1. CuPtSn8 (C222, No. 21): LDA cell volume 458.8 Å³, number of atoms in the cell 20
2. TaRh4Al5 (P4/mmm, No. 123): SevenNet-0 (machine-learned potential) cell volume (Z = 1) 142.3 Å³
3. NaTl3F6 (Fm-3m, No. 225): r2SCAN cell volume (Z = 4) 675.2 Å³, volume per atom 16.88 Å³
4. ordered Hf0.5Ti0.5O2 (Pca2_1, No. 29): r2SCAN cell volume 259.9 Å³, number of atoms in the cell 24
5. PdPtCu4Zn6 (I4/mmm): HISS cell volume (Z = 2) 319.6 Å³
6. CrB-type niobium monoboride: r2SCAN cell volume 91.34 Å³, number of atoms in the cell 8
7. Bi2Te (P-3m1): GFN1-xTB (tight binding) cell volume (Z = 4) 378.3 Å³
8. KZn4P2As (P4/mmm, No. 123): PBEsol+SOC cell volume 161.3 Å³, number of atoms in the cell 8
9. Ba2SrNa (P4mm, No. 99): vdW-DF3-opt1 cell volume 205.4 Å³, number of formula units Z 1, volume per atom 51.35 Å³
10. MgZnSn2O6 (Imm2): MACE-MPA-0 (machine-learned potential) cell volume 347.9 Å³, number of atoms in the cell 20
11. Na3Mg2RhO6 (C2/m, No. 12): r2SCAN cell volume 254.2 Å³, number of formula units Z 2
12. Ag3AuS2 (I4_132, No. 214): r2SCAN cell volume (Z = 8) 934.1 Å³
13. Ag2CuSn (P3m1, No. 156): r2SCAN cell volume (Z = 1) 72.51 Å³
14. Cu8Ti3 (C2/m): PBEsol cell volume 277.4 Å³, number of formula units Z 2, volume per atom 12.61 Å³
15. MgNiIn4 (Cmcm, No. 63): r2SCAN cell volume (Z = 4) 516.0 Å³, volume per atom 21.50 Å³
16. LuZrPt2Au2 (Cm): SevenNet-l3i5 (machine-learned potential) cell volume (Z = 2) 229.2 Å³, volume per atom 19.10 Å³
17. GaSbO4·H2O (P-1, No. 2): r2SCAN cell volume (Z = 2) 194.4 Å³
18. CsCl-type MnZn: r2SCAN cell volume 28.20 Å³, number of atoms in the cell 2, volume per atom 14.10 Å³
19. Au4AgIn (P2/m): PET-MAD-S 1.6 (machine-learned potential) cell volume (Z = 1) 109.7 Å³
20. CaAlSi (Cmcm, No. 63): PET-OMat-S (machine-learned potential) cell volume (12 atoms) 251.8 Å³
21. In2Ga3Sb5 (I-4m2): PBEsol cell volume 616.1 Å³, number of formula units Z 2, volume per atom 30.80 Å³
22. TaNb3Sn8 (P422, No. 89): HSE06 cell volume 265.8 Å³, number of formula units Z 1
23. AgBe2AlO4 (R-3m, No. 166): HSE06 cell volume (hexagonal axes, Z = 3) 211.9 Å³, volume per atom 8.830 Å³
24. Sc8Ru6CoRh (Cmmm, No. 65): r2SCAN cell volume (32 atoms) 519.2 Å³, volume per atom 16.22 Å³
25. HfAlC2 (P4/mmm, No. 123): TPSS cell volume (4 atoms) 45.98 Å³
26. AuNiSn2 (P3m1, No. 156): SevenNet-l3i5 (machine-learned potential) cell volume (Z = 3) 243.6 Å³
27. Au5SnSb (P4/mmm, No. 123): PBEsol cell volume 140.6 Å³, number of atoms in the cell 7
28. thallium metaniobate (P4mm, No. 99): r2SCAN+rVV10 cell volume 76.25 Å³, number of atoms in the cell 5
29. CdHgZnSe3 (P3m1, No. 156): PBEsol cell volume (Z = 1) 158.4 Å³
30. Sc3SbSe2 (C2/c, No. 15): PBEsol cell volume 509.0 Å³, number of atoms in the cell 24
31. Ba3Si2Po6 (R-3c, No. 167): r2SCAN cell volume (hexagonal axes) 2782 Å³, number of formula units Z 6, volume per atom 42.15 Å³
32. TiRuIr6 (P4/mmm, No. 123): OFR2 cell volume 112.8 Å³, number of formula units Z 1